Q: What does r2SCAN give for Sr2Nb2O7 (Cmc21)?
A: The unit cell volume is 610.5 Å³ and the number of atoms in the cell is 44.